1. Hg3 I3 P1 (Pm): r2SCAN+rVV10 distance to the next valence band 0.01 eV
2. RbPb2LaCl8 (Pmmm): r2SCAN+rVV10 energy above hull 57 meV/atom, cohesive energy 3.85 eV/atom, density 4.39 g/cm³, formation energy with spin-orbit coupling -1.978 eV/atom
3. Cl4 Pa1 (I4₁/a): r2SCAN+rVV10 sizes of spin moments (with spin-orbit coupling, Pa) 0.84 μB, net spin moment (with spin-orbit coupling) 0.92 μB per formula unit
4. Ba2MgMoO6 (Fm-3m): r²SCAN volume 13 Å³/atom
5. F6 Fe1 Na3 (P2₁/c): r2SCAN+U nearest neighbours (Fe–F) 1.93 Å, nearest neighbours (Na–F) 2.21 Å
6. Ag1 Cu1 Ge1 S4 Zn1 (I4̄), +2.25% [110]/[001] shear strain: HSE06 mean distance to the nearest neighbour 2.302 Å, shortest distance from Ag to its first shell of neighbours 2.515 Å, longest distance from Ag to its first shell of neighbours 2.523 Å
7. In1 Sn1 Te1 (R3̄m): HSE06 computed least direct gap 0.33 eV, computed band gap with spin-orbit coupling 0.20 eV, computed least direct gap with spin-orbit coupling 0.20 eV
8. O1 Te1 (P2₁): r2SCAN+rVV10 volume 21 Å³/atom
9. Br8 Pu1 Tl2 U1 (P2/m): r2SCAN+U shifted to the HSE06 gap refractive index at long wavelengths 1.90, electronic permittivity 3.60, refractive index at 589 nm 1.81, birefringence at long wavelengths 0.150, birefringence at 589 nm 0.240, onset of direct absorption at 1 per μm 1.68 eV
10. ZnSn₀.₁₂₅Si₀.₈₇₅P₂ (I4̄2d), random mixed crystal: HSE06 computed band gap with spin-orbit coupling 1.94 eV
11. Lu2 Pt1 (Pnma): r²SCAN states at the Fermi level per eV per atom of its element (Lu 5d) 0.88, states at the Fermi level per eV per atom of its element (Lu 4f) 0.003, states at the Fermi level per eV per atom of its element (Pt 5d) 0.13
12. C₃H₂F₃N₃S (P2₁/c): r2SCAN+rVV10 electrons per atom (filled shells, S 3p) 3.8, band centre from the valence band top (filled shells, S 3p) -3.91 eV, electrons per atom (filled shells, F 2p) 5.1, band centre from the valence band top (filled shells, F 2p) -6.38 eV